DFT-r2SCAN gives CdHf3B4 (P-6m2) (plane: (0 0 1), along: 1 0 0) an ideal shear strength of the (001) planes along a of 2.1 GPa and a shear strain at the peak stress of 4 %.

DFT-r2SCAN predicts that Zn3TeS2 (Cc) has a hole mass (at 7° from the normal to the ab plane) of 0.27 m_e, a hole mass (at 7° from a) of 1.9 m_e and a hole mass (along b) of 2.3 m_e.

DFT-r2SCAN gives Ca2C2I (P-1) a plasma frequency of 1.87 eV, a rms Fermi velocity of 3.54 ×10⁵ m/s, a resistivity times mean free path of 52.3 ×10⁻¹⁶ Ω m², a lowest plasma frequency of 0.81 eV, a highest plasma frequency of 2.40 eV and a resistivity times mean free path along best axis of 29.7 ×10⁻¹⁶ Ω m².

r2SCAN+SOC gives HgCdTeSe (R3m) (remark: The undoped crystal's own electrons and holes change the coefficient by 10 μV/K or more up to 10¹⁹ per cm³ at 300 K, up to 10¹⁹ at 600 K and up to 10²⁰ at 900 K, and the second set's often at heavier doping and lower temperature too. Those values, of which some even have their sign reversed, hang on the overlap, and on giving electrons and holes the same relaxation time. r2SCAN can close a real gap. HSE06 gives these bands a gap of 0.10 eV) a undoped conductivity over relaxation time (a, 300 K) of 0.78 ×10¹⁸ per Ω m s, a undoped conductivity over relaxation time (a, 600 K) of 1.9 ×10¹⁸ per Ω m s, a undoped conductivity over relaxation time (a, 900 K) of 3.3 ×10¹⁸ per Ω m s, a undoped conductivity over relaxation time (c, 300 K) of 0.32 ×10¹⁸ per Ω m s, a undoped conductivity over relaxation time (c, 600 K) of 0.99 ×10¹⁸ per Ω m s and a undoped conductivity over relaxation time (c, 900 K) of 1.9 ×10¹⁸ per Ω m s.

DFT-r2SCAN predicts that W4V4Ti3ScB8C4 (Pmm2) has a shear modulus of 197 GPa and a Young's modulus of 479 GPa.

DFT-r2SCAN gives Al2ScCa (P4/mmm) a colour CIELAB (L*) of 80, a colour CIELAB (a*) of -1, a colour CIELAB (b*) of -2 and a colour CIELAB (C*) of 2.

DFT-r2SCAN predicts that Hf4MgN5 (I4/m) has a unscreened plasma energy of free electrons of 6.25 eV, a least unscreened plasma energy over polarisations of 5.31 eV, a lowest plasmon of 3.04 eV, a width of clear window above plasmon of 0.80 eV, a plasmonic quality −ε1/ε2 at 633 nm of 1.9 and a sunlight absorbed by an opaque piece of 30 %.

DFT-r2SCAN gives Zn2In2O5 (R3m) an energy above hull of 94 meV/atom, a cohesive energy of 4.10 eV/atom and a density of 6.30 g/cm³.

DFT-r2SCAN predicts that pyrite-type PdN2 (Pa-3) (at 600 K) has a median free path (heat carriers) of 14 nm, a median speed (heat carriers) of 2.5 km/s and a median lifetime (heat carriers) of 4.8 ps.

r2SCAN+SOC predicts that valence-band holes in Al2SeO6 (Pnnm) has a Seebeck coefficient at 900 K (doping 1e+18 per cm³) of 730 μV/K, a Seebeck coefficient at 900 K (doping 1e+19 per cm³) of 532 μV/K, a Seebeck coefficient at 900 K (doping 1e+20 per cm³) of 335 μV/K and a Seebeck coefficient at 900 K (doping 1e+21 per cm³) of 151 μV/K.

r2SCAN+rVV10 predicts that Au2PtF8 (P-1) has an energy of formation of -1.2 eV/atom.

DFT-r2SCAN gives Zn2Sc6ON (Fm-3m) an electrons per atom (filled shells, Sc 3d) of 1.9, a band centre from the Fermi level (filled shells, Sc 3d) of -1.76 eV, an electrons per atom (filled shells, Zn 3d) of 9.9, a band centre from the Fermi level (filled shells, Zn 3d) of -6.70 eV, an electrons per atom (filled shells, O 2p) of 5.0 and a band centre from the Fermi level (filled shells, O 2p) of -7.01 eV.

DFT-PBEsol predicts that tetragonal HfO2 has a lattice thermal conductivity along the c axis at 300 K of 3.910 W/(m K). Experimentally, HfO2 (phase not stated) has a thermal conductivity of 1.14 W/(m K) (298 to 698 K).

r2SCAN+U predicts that the (131) surface of FeSbO4 (Cmmm) (ending in O over O and FeSb, from the bulk band edges) has a surface electron affinity of 4.8 eV.

r2SCAN+rVV10 predicts that C6H14Cl2MnN2O4 (P21) has an energy above hull of 132 meV/atom, a cohesive energy of 4.29 eV/atom and a density of 1.76 g/cm³.

r2SCAN+SOC predicts that K2PtC2 (P-3m1) (remark: The undoped crystal's own electrons and holes change the coefficient by 10 μV/K or more up to 10¹⁸ per cm³ at 600 K and up to 10¹⁹ at 900 K, and the second set's often at heavier doping and lower temperature too. Those values hang on the gap, and on giving electrons and holes the same relaxation time. r2SCAN usually makes a gap too narrow. HSE06 gives these bands a gap of 1.32 eV) has a undoped conductivity over relaxation time (600 K) of 0.015 ×10¹⁸ per Ω m s and a undoped conductivity over relaxation time (900 K) of 0.30 ×10¹⁸ per Ω m s.